{"formula": "Ba12IrPd6", "sg": "R-3", "case": "Mössbauer signal from 193Ir nuclei", "xc": "r2SCAN", "Ir isomer shift δ (vs. Ir metal) [mm/s]": 3.25}
{"formula": "BeO4Zn3", "sg": "I-42m", "case": "at 600 K", "xc": "r2SCAN", "phonon frequency below which 50% of the heat is carried [1/cm]": 70, "phonon frequency below which 90% of the heat is carried [1/cm]": 157}
{"formula": "η-carbide CNi2W4", "xc": "r2SCAN", "magnetic moment per atom [μB per atom]": 0.00}
{"formula": "GaO6SbSn", "sg": "P-31c", "xc": "r2SCAN", "zz component of the Ga electric-field-gradient tensor in its principal axis system [×10²¹ V/m²]": 1.59, "asymmetry parameter η of the Ga EFG tensor": 0.00, "magnitude of e²qQ/h at the Ga site [MHz]": 6.56, "Ga NQR frequency ν_NQR (highest line) [MHz]": 3.28, "zz component of the Sn electric-field-gradient tensor in its principal axis system [×10²¹ V/m²]": -0.50, "asymmetry parameter η of the Sn EFG tensor": 0.00}
{"formula": "As2Hg", "sg": "I4122", "xc": "r2SCAN+rVV10", "theoretical density [g cm⁻³]": 7.66}
{"formula": "MgCu5Zn2", "sg": "P4/mmm", "xc": "r2SCAN", "ħω_p [eV]": 8.52, "Fermi velocity vF (rms) [×10⁵ m/s]": 11.3, "figure of merit ρ0λ [×10⁻¹⁶ Ω m²]": 7.80, "minimum plasma frequency [eV]": 8.41, "largest principal plasma frequency [eV]": 8.58, "ρλ along the most favorable axis [×10⁻¹⁶ Ω m²]": 7.65}
{"formula": "CuMnS4", "sg": "P21/c", "xc": "r2SCAN", "number of 3d electrons per copper atom in filled states": 9.6, "EF-referenced center of mass of the occupied Cu 3d partial DOS [eV]": -2.41, "number of 3d electrons per manganese atom in filled states": 5.3, "EF-referenced center of mass of the occupied Mn 3d partial DOS [eV]": -3.43, "number of 3p electrons per sulfur atom in filled states": 4.5, "EF-referenced center of mass of the occupied S 3p partial DOS [eV]": -4.49}
{"formula": "cubic antiperovskite AsNSr3", "xc": "r2SCAN+rVV10", "compression modulus [GPa]": 54}
{"formula": "AlScZnZr", "sg": "P4mm", "xc": "r2SCAN", "compression modulus [GPa]": 97}
{"formula": "SrPdBi", "sg": "P-6m2", "xc": "r2SCAN+rVV10", "absorption cross section per particle volume (C_abs/V) for a small sphere immersed in water, 400 to 700 nm [μm²/μm³]": 14, "absorption cross section per particle volume (C_abs/V) for a small sphere immersed in water, 700 to 1350 nm [μm²/μm³]": 20}
{"formula": "CaPd2SrZn2", "sg": "P-3m1", "xc": "r2SCAN", "average QTAIM charge of Sr [e]": 1.39, "average QTAIM charge of Ca [e]": 1.39, "average QTAIM charge of Pd [e]": -1.21, "average QTAIM charge of Zn [e]": -0.18}
{"formula": "AgInSn", "sg": "C2/m", "case": "-2% uniaxial strain along [001]", "xc": "r2SCAN", "cell volume per atom [Å^3/atom]": 24.7}
{"formula": "BiLi3Nb2O9", "sg": "P-3m1", "xc": "r2SCAN", "cell volume per atom [Å^3/atom]": 12.7}
{"formula": "B4 OZn", "case": "Zn vacancy adjacent to Sn on the Zn site", "xc": "PBE0", "complex binding energy (isolated defects minus complex) for (Sn_Zn–V_Zn)[+2] formed from Sn_Zn[+2] + V_Zn[0] [eV]": 0.92, "complex binding energy (isolated defects minus complex) for (Sn_Zn–V_Zn)[+1] formed from Sn_Zn[+2] + V_Zn[-1] [eV]": 1.59, "complex binding energy (isolated defects minus complex) for (Sn_Zn–V_Zn)[0] formed from Sn_Zn[+2] + V_Zn[-2] [eV]": 2.21}
{"formula": "rhombohedral AlLaO3", "case": "native La interstitial", "xc": "HSE06", "zero-phonon line (ZPL) for hole capture at q = +2 [eV]": 4.01, "Franck–Condon shift for hole capture at charge +2 [eV]": 0.35, "mean phonon energy ħω for hole capture at q = +2 [meV]": 76, "S (Huang–Rhys, lower bound) for h⁺ capture at q = +2": 4.6, "classical NMP hole-capture barrier (initial charge state +2) [eV]": 9.42, "photoluminescence peak energy for radiative recombination of a valence-band hole with the defect in charge state +2 [eV]": 3.65}
{"formula": "sinoite (N2OSi2)", "case": "O 1s core electrons", "xc": "HSE06", "core-electron binding energy (CEBE) measured from the VB top [eV]": 528.76}